First-principles data

r2SCAN meta-GGA predicts that Tb$_2$Au$_2$Sn in P4/mbm, tetragonal has a CIELAB lightness L* of 82, a CIE a* of 0.00, a CIELAB yellow-blue coordinate b* of 5 and a CIELAB chroma of 5. r2SCAN meta-GGA predicts that Ru2ZnSi in Cmcm has a CIELAB lightness L* of 80, a CIE a* of 2, a CIELAB yellow-blue coordinate b* of 4 and a CIELAB chroma of 4.